orthorhombic ordered Ge0.25Si0.75 in #63 by MS2 => volume 20.7 A^3/atom
tetragonal AlMg4Sc5 in #123 by r²SCAN => slope of ln(magnetic moment) vs. ln(volume) 1.14, bulk modulus under hydrostatic loading 56.0 GPa
hexagonal CHF3 in #173, at 8 GPa by r2SCAN+rVV10 (remark: doubtful) => directionally averaged hole effective mass (harmonic mean) 9.003 m₀
trigonal AgYP2S6 in #163 by r2SCAN+rVV10 shifted to the HSE06 gap => ordinary index n_o at 589 nm (E ⊥ c) 2.62, n_c(589 nm) 2.35
tetragonal ZnRh2Zr in #123 by r²SCAN => interband ε_2 at 0.5 eV 32, interband ε_2 at 0.75 eV 36, interband ε_2 at 1 eV 30, interband ε_2 at 1.25 eV 30, interband ε_2 at 1.5 eV 30, interband ε_2 at 2 eV 21
Ba3ZrIr2O9 in P63/mmc, at 600 K by r²SCAN => median heat-carrier MFP 16 nm, thermal-conductivity-weighted median phonon group velocity 2.6 km/s, median τ of heat-carrying phonons 6.2 ps
YNi2Al3 in P6/mmm by r²SCAN => EFG V_zz (Al) -2.01 ×10²¹ V/m², quadrupole asymmetry parameter for aluminum 0.84, modulus of the aluminum nuclear quadrupole coupling e²Qq/h 7.12 MHz, highest ν_NQR(Al) 1.94 MHz
rhombohedral In2Zn2O5 in #160 by GGA-PBEsol => volume 12.9 A^3/atom
BiFeO4 in I41/a by r2SCAN+U => Fe–O nearest-neighbor distance 1.91 Å, Bi–O nearest-neighbor distance 2.12 Å
orthorhombic Sn2BiScSr2O9 in #65 by MACE-MPA-0 (machine-learned potential) => formation energy from the elements -2.31 eV/atom
α-Al2O3 in R-3c, La on Al's site next to Zn on Al's site by PBE0 (remark: La_Al–Zn_Al(+3) may not be converged; the host may rearrange around La_Al–Zn_Al(+3)) => binding energy of the complex (positive means attraction) for (La_Al–Zn_Al)[+3] formed from La_Al[+2] + Zn_Al[+1] 0.22 eV
Ag2OsCl6 in R-3 by r2SCAN+rVV10 => hole effective mass in the ab plane 3.1 m₀, effective hole mass along the crystallographic c axis 2.2 m₀
amorphous Ge-S-As-Ag (33 at.% S, 12 at.% As and 5 at.% Ag, balance Ge) by r2SCAN with HSE06's shift (remark: a learned potential made the glass) => index of refraction at 1550 nm 3.990
tetragonal CuPd8 in #139, (110) slab, 17.3 Å film by r²SCAN => mean nearest-neighbour distance 2.692 Å, film thickness measured between the outermost atomic centers 15.41 Å, minimum interatomic distance 2.675 Å
rhombohedral Nb3Ta4 in #166 by PBEsol+DMFT => largest long-lived d-shell local moment in the paramagnetic state 0.133 μ_B, largest equal-time local magnetic moment of any d shell 1.736 μ_B, m*/m_band 1.055
BaGaCr2O8 in P-3 by r2SCAN+U => shear modulus μ 33.4 GPa, modulus of elasticity 77.5 GPa, Poisson's ratio ν 0.16, density ρ 4.30 g/cc, bulk modulus under hydrostatic loading 36.7 GPa, universal elastic anisotropy index 0.48
chalcopyrite MgGeP2 by r2SCAN+rVV10 for the defects, against the other code's G0W0 band edges => Fermi-level limit for hole doping measured upward from the one-shot GW valence band top 0.77 eV, n-type doping limit below the G0W0 CBM -0.02 eV
orthorhombic Al2Au2U in #67 by GGA-PBEsol (remark: not the ground state) => volume 19.1 A^3/atom
orthorhombic CuCaBaSb2 in #36 by r2SCAN+rVV10 => total DOS at the Fermi energy calculated with SOC 0.51 per eV per atom
cubic CuNiMg2 in #225 by MACE-MPA-0 (machine-learned potential) => shear modulus (VRH average) 28.85 GPa, aggregate Young's modulus Y (VRH) 76.48 GPa, c11 86.45 GPa, c12 66.20 GPa, c44 56.21 GPa, ν_H 0.325
triclinic C14H28CoN2O12 in #2 by r2SCAN+U+rVV10 => effective electron mass at 15° to the [1−10] direction 13 m₀, effective electron mass at 10° to the [011] direction 40 m₀
ferroselite (FeSe2), holes by r2SCAN + spin-orbit coupling (remark: The undoped crystal's own electrons and holes change the coefficient by 10 μV/K or more up to 10¹⁸ per cm³ at 600 K and up to 10¹⁹ at 900 K, and the second set's often at heavier doping and lower temperature too. Those values hang on the gap, and on giving electrons and holes the same relaxation time. r2SCAN usually makes a gap too narrow) => max. power factor/τ (Seebeck magnitude ≥ 100 μV/K, T = 300 K) 7.5 ×10¹⁰ W/(m K² s)
monoclinic P2N6H10S in #14, H_i, in equilibrium with the phases into which the crystal would decompose by r2SCAN+rVV10 with HSE06 band edges => energy of defect formation with the Fermi level at the gap centre 1.26 eV
orthorhombic CrCoF5 in #71, (010) slab, F termination above CoCrF3, from the bulk band edges by r2SCAN+U => surface electron affinity (EA) 3.80 eV